Simulation summary

- hexagonal K$_{4}$Er(P$_{3}$O$_{9}$)$_{2}$Cl·3H$_{2}$O (space group P6$_{3}$/m): DFT-r2SCAN average Bader volume per K atom 20.5 Å³, average Bader volume per Er atom 12.1 Å³, average Bader volume per H atom 1.8 Å³, average Bader volume per P atom 2.9 Å³, average Bader volume per O atom 16.3 Å³, average Bader volume per Cl atom 37.6 Å³
- CsK2Tl3F6 (space group C2/m): DFT-r2SCAN average Bader volume per Cs atom 33.8 Å³, average Bader volume per K atom 19.5 Å³, average Bader volume per Tl atom 29.7 Å³, average Bader volume per F atom 16.7 Å³
- orthorhombic Ti$_{5}$In$_{2}$Si$_{2}$ (space group Cmce): DFT-r2SCAN average Bader volume per Ti atom 11.9 Å³, average Bader volume per In atom 27.9 Å³, average Bader volume per Si atom 21.1 Å³
- YTa6Sn6 (space group P6/mmm): DFT-r2SCAN average Bader volume per Y atom 16.4 Å³, average Bader volume per Ta atom 18.1 Å³, average Bader volume per Sn atom 24.9 Å³
- triclinic RbPu$_{4}$O$_{12}$ (space group P$\bar{1}$): r2SCAN+U average Bader volume per Rb atom 20.9 Å³, average Bader volume per Pu atom 15.2 Å³, average Bader volume per O atom 16.7 Å³
- orthorhombic Hf$_{2}$Ni$_{2}$Al (space group Cmmm): DFT-r2SCAN average Bader volume per Hf atom 14.9 Å³, average Bader volume per Ni atom 17.6 Å³, average Bader volume per Al atom 15.4 Å³
- triclinic C$_{13}$H$_{11}$AgClN$_{3}$ (space group P$\bar{1}$): r2SCAN+rVV10 average Bader volume per Ag atom 24.2 Å³, average Bader volume per C atom 10.3 Å³, average Bader volume per N atom 13.0 Å³, average Bader volume per H atom 6.1 Å³, average Bader volume per Cl atom 29.7 Å³
- rhombohedral TlTmTe$_{2}$ (space group R$\bar{3}$m): r2SCAN+rVV10 average Bader volume per Tl atom 31.7 Å³, average Bader volume per Tm atom 16.6 Å³, average Bader volume per Te atom 42.3 Å³
- orthorhombic NaPd$_{4}$As$_{3}$ (space group Imm2): DFT-r2SCAN average Bader volume per Na atom 9.1 Å³, average Bader volume per Pd atom 18.6 Å³, average Bader volume per As atom 19.6 Å³
- monoclinic CaNiAs$_{2}$O$_{7}$ (space group P2$_{1}$/c): r2SCAN+U average Bader volume per Ca atom 11.9 Å³, average Bader volume per Ni atom 10.3 Å³, average Bader volume per As atom 7.7 Å³, average Bader volume per O atom 14.9 Å³
- monoclinic CaAgIn$_{3}$ (space group P2$_{1}$/m): DFT-r2SCAN average Bader volume per Ca atom 16.0 Å³, average Bader volume per Ag atom 23.5 Å³, average Bader volume per In atom 28.3 Å³
- L10 AgAu (space group P4/mmm): DFT-r2SCAN average Bader volume per Ag atom 15.8 Å³, average Bader volume per Au atom 19.0 Å³
- monoclinic Ca$_{2}$Rh$_{2}$Zn$_{3}$ (space group C2/m): DFT-r2SCAN average Bader volume per Ca atom 14.5 Å³, average Bader volume per Rh atom 24.7 Å³, average Bader volume per Zn atom 18.5 Å³
- triclinic SnS (space group P$\bar{1}$): r2SCAN+rVV10 average Bader volume per Sn atom 23.0 Å³, average Bader volume per S atom 26.6 Å³
- La5Sn2Si2 (space group Cmce): DFT-r2SCAN average Bader volume per La atom 25.7 Å³, average Bader volume per Sn atom 42.9 Å³, average Bader volume per Si atom 32.4 Å³
- CaIrP (space group P213): DFT-r2SCAN average Bader volume per Ca atom 13.7 Å³, average Bader volume per Ir atom 26.3 Å³, average Bader volume per P atom 19.0 Å³